First-principles data

Ba8Pd3Au2 (space group Cmmm) was studied in r2SCAN, where its CIE L* equals 68, its CIELAB a* equals 4, its b* (CIELAB color) equals 13 and its CIELAB chroma equals 14.
Within r2SCAN+rVV10, KSrPS4 (space group Pnma) is found to have an E_hull of 0.0 meV/atom, a cohesive energy per atom of 4.05 eV atom⁻¹ and a volumetric mass density of 2.63 g/cm³.
Pt3In(1 0 0) surface (space group I4/mmm) (4.1 Å slab) was studied in r2SCAN+SOC, where its density of states N(E) averaged over approximately E_F ± 0.2 eV equals 0.854 states/eV per atom.
Y4IrInGe4 (space group C2/m) was studied in r2SCAN, where its mean atomic volume equals 21.5 A^3/atom.
rutile-type IrO2 (sheared by +2.25% between the [100] and [001] axes) was studied in HSE06, where its lowest ω_opt(Γ) (< 0 if imaginary) equals 190.7 cm⁻¹.
Within r2SCAN+U shifted to the HSE06 gap, MgCr3O9 (space group Cc) is found to have a refractive index extrapolated to infinite wavelength of 2.11, an ε_inf of 4.43, a n(589 nm) of 2.39, a long-wavelength refractive-index anisotropy of 0.094, an optical anisotropy Δn (589 nm) of 0.283 and a photon energy hν at the 1 per micron onset of direct absorption of 2.26 eV.
Ce2NiO2Se2 (space group P-4m2) was studied in r2SCAN, where its reflectivity at 450 nm equals 19 %, its reflectivity at 550 nm equals 20 %, its reflectivity at 633 nm equals 27 % and its reflectivity at 650 nm equals 29 %.
Mn2Ni2PdCu (space group I4/mmm) (ordering with I4/mmm symmetry, 67% of pairs unlike) was studied in PBEsol, where its net spin moment equals 1.44 Bohr magnetons per atom.
Within r2SCAN, Ce3CrN6 (space group Cmc2_1) is found to have a NN Cr–N separation of 1.71 angstrom and a NN Ce–N separation of 2.20 angstrom.
Within MS2, LiVTe2 (space group P63/mmc) (+2% biaxial strain in the (0001) plane, other dimensions held) is found to have a total energy per atom referenced to zero strain of 6.696 meV/atom and an avg. in-plane stress (+ = tension) of 2.585 GPa.
Within r2SCAN+rVV10, ZrS3(0 0 1) surface (space group P2_1/m) (terminated by 2 S over Zr) is found to have a work of cleavage of 20.7 meV Å⁻² and a direction-averaged surface stress (tensile positive) of -0.1 N/m.
Within r2SCAN+rVV10 shifted to the HSE06 gap, AcBrClF (space group R3m) is found to have a photon energy hν at the 1 per micron onset of direct absorption of 6.02 eV, a calculated energy difference ΔE (absorption onset minus band gap) of 0.30 eV, a photon energy hν at the 10 per micron onset of direct absorption of 6.83 eV, a 589 nm absorption coefficient due to k-conserving transitions of 0.00 per μm and an ideal solar cell efficiency for a 0.5 μm thick absorber with direct absorption only of 0.0 %.
AuBS2 (space group C2/c) was studied in r2SCAN+rVV10, where its elastic stiffness constant C11 equals 191 GPa, its elastic stiffness constant C12 equals 24.3 GPa, its elastic stiffness constant C13 equals 50.5 GPa, its elastic stiffness constant C22 equals 21.8 GPa, its elastic stiffness constant C23 equals 6.5 GPa and its elastic stiffness constant C33 equals 103 GPa.
Ca2IrO4 (space group Pbca) was studied in PBEsol+U, where its ω_LO,max equals 666 cm⁻¹.
Within r2SCAN, Al2(Se2O5)(SeO3)2 (space group Pc) is found to have a NN Se–O separation of 1.66 angstrom and a NN Al–O separation of 1.84 angstrom.
orthorhombic AlInN2(100) [wurtzite (11-20)] with a hexagonal Zr5Al3C(10-10) overlayer was studied in r2SCAN+rVV10 (remark: this method failed a lab check: work of separation), where its work of separation W_sep equals 2.92 J/m2.